Simulation summary

formula & space group & case & functional & largest S–ligand distance in the first coordination shell [Å] & relative change in volume ΔV/V$_{0}$ [%] \\
\hline
C20H12N4S4 & C2/c & at 2 GPa & r2SCAN+D3(BJ) & 1.733 & -10.49 \\
BiS2 & C2/m & at 4 GPa & hybrid DFT (HSE06) & 2.787 & -11.59 \\